First-principles data

DFT-PBEsol predicts that V2Mo2C3 in R3m has a cell volume (hexagonal axes) of 216.2 Å³, a number of atoms in the cell of 21 and a volume per atom of 10.30 Å³.